{"formula": "UBi₂O₆", "sg": "P3̄m1", "case": "(0001)-plane biaxial strain: +3%, cell clamped out of plane", "xc": "HISS", "calculated band gap [eV]": 3.50}
{"formula": "Cs₂PbF₆", "sg": "P3̄m1", "case": "at 1.5 GPa", "xc": "r2SCAN meta-GGA", "lattice constant a [Å]": 6.338, "lattice constant c [Å]": 4.880, "density [g/cm³]": 5.741, "mean distance to the nearest neighbour [Å]": 2.285, "shortest distance from F to its first shell of neighbours [Å]": 2.076, "longest distance from F to its first shell of neighbours [Å]": 2.076}